First-principles data

intermetallic Cs2InBi (space group I41cd, #110) by r²SCAN+rVV10 → theoretical direct gap Eg^dir 0.67 eV